Simulation summary

* Fe2MnGe(110) slab (F-43m, cubic), 6.0 Å thin film: r²SCAN (remark: doubtful) surface energy 1.56 J/m2
* PaTlF6 (R-3m, rhombohedral): r²SCAN hole mass (in the ab plane) 0.82 m_e, hole mass (along c) 1.6 m_e